BLYP predicts that Eu3Fe5O12 in Ia-3d has a total magnetic moment per formula unit of 23.0 μB.

PBEsol+SOC predicts that Ni₂GeO₄ in No. 227 (remark: other calculations of this phase find no net moment) has a total magnetic moment per formula unit of 3.99 μB.

DFT (PBE) gives HfSi₂N₄ in No. 82 a total magnetic moment per formula unit of 0.00 μB.

r2SCAN meta-GGA gives NaSr₂Th₂Os₆Si₆ in No. 139 a total magnetic moment per formula unit of 0.00 μB.

DFT-LDA gives Mn₂IrCo in No. 12 (remark: not the ground state) a total magnetic moment per formula unit of 0.01 μB.

vdW-DF-cx predicts that TlAc₂I₂ in No. 164 has a total magnetic moment per formula unit of 0.00 μB.

PBE0 predicts that CsLuF₄ in No. 227 has a total magnetic moment per formula unit of 0.00 μB.

r2SCAN meta-GGA gives Y(SeH)Se in No. 11 a total magnetic moment per formula unit of 0.00 μB.

r2SCAN+rVV10 gives Ba₂BiBr in No. 166 a total magnetic moment per formula unit of 0.00 μB.

HSE06 hybrid DFT predicts that Li4NbO5 in P-1 (remark: the magnetic order is undecided) has a total magnetic moment per formula unit of 1.0 μB.

r2SCAN meta-GGA predicts that Cr₂FeAl in No. 216 (remark: doubtful) has a total magnetic moment per formula unit of 1.0 μB.

r2SCAN meta-GGA predicts that ScNi₂P₂ in No. 139 has a total magnetic moment per formula unit of 0.00 μB.

r2SCAN meta-GGA gives Fe₃Pd₅ in No. 65 a total magnetic moment per formula unit of 11.57 μB.

r2SCAN+U gives Mn₂HfTiO₆ in No. 146 a total magnetic moment per formula unit of 0.00 μB.

DFT-LDA gives lacunar spinel V₄GaS₈ in No. 216 a total magnetic moment per formula unit of 0.00 μB.

r2SCAN meta-GGA gives Ni₃InAs in No. 57 a total magnetic moment per formula unit of 0.00 μB.